First-principles data

According to DFT-r2SCAN, ZrAlSb (P4/nmm) has a net magnetic moment of 0.00 μB per formula unit.
According to mBEEF, ScCrAs$_{2}$ (R$\bar{3}$m) has a net magnetic moment of 2.88 μB per formula unit.
At the DFT-r2SCAN level, CoPt7N16 (R-3) shows a total spin moment of 0.00 μB per formula unit.
At the DFT-r2SCAN level, KTi6O12 (I4/m) (remark: the magnetic order is undecided) shows a magnetic moment of 1.00 μB/formula unit.
At the r2SCAN+rVV10 level, Ca$_{2}$FeGaO$_{5}$ (Ima2) shows a total spin moment of 0.00 μB/formula unit.
At the r2SCAN+rVV10 level, Ag$_{2}$TiOF$_{4}$ (Pnma) shows a total spin moment per formula unit of 0.00 μB.
At the optB86b-vdW level, SmRh$_{2}$ (Fd$\bar{3}$m) (remark: 4f moments left out) shows a total spin moment of 0.00 μB per formula unit.
According to r2SCAN+rVV10, KZn₂BO₃Cl₂ (R32) has a net magnetisation of 0.00 μB per formula unit.